| compound | symmetry | case | method | remark | result |
|---|---|---|---|---|---|
| C8H9F8N4NiSb | P4/nmm | - | r2SCAN+rVV10 | - | E_above_hull 199 meV atom⁻¹; atomization energy per atom 4.61 eV per atom; crystal density 2.68 g/cm³; formation energy per atom including spin-orbit coupling -0.849 eV per atom |
| C6H18Cl4N2Pd | P-1 | - | r2SCAN + SOC | - | spin splitting of the valence band 0.00 meV; spin-splitting parameter α of the valence band 0.00 eV Å; SOC-induced conduction-band spin splitting 0.00 meV; conduction-band spin-splitting coefficient α 0.00 eV Å |
| Co₂Fe₄GeSi | P4̄m2 | +4.5% shear strain between [001] and [100] | optPBE-vdW | - | D(E) averaged from about 0.2 eV below to about 0.2 eV above E_F 0.423 states/eV per atom; spin polarisation of the electronic states near the Fermi level 43.80 %; maximum spin magnetic moment on a single atom 2.646 Bohr magnetons |
| CuGa₂La | Cmcm | - | r2SCAN meta-GGA | - | mean Bader charge on lanthanum atoms 1.36 e; mean Bader charge on copper atoms -0.48 e; mean Bader charge on gallium atoms -0.44 e |
| bixbyite In2O3 | Ia-3 | Hf on In's site next to a vacancy of In | PBE0 | the host may rearrange around Hf_In–v_In(+1) | binding energy E_b for (Hf_In–Va_In)¹⁺ formed from Hf_In¹⁺ + Va_In⁰ (positive if bound) 0.53 eV |
| Ba₄N₄V | P1̄ | - | r2SCAN + SOC | - | bandgap (r2SCAN, SOC included) 0.16 eV |
| Sr2AgSbO6 | P21/c | at 300 K | r2SCAN meta-GGA | - | phonon frequency at 50% of cumulative κ_lat (grain size 100 nm) 68 cm⁻¹; phonon frequency at 90% of cumulative κ_lat (grain size 100 nm) 215 cm⁻¹ |
| amorphous Si52Mg48 oxide | - | - | r2SCAN meta-GGA | a learned potential made the glass | total dielectric constant (electronic + ionic) 6.754 |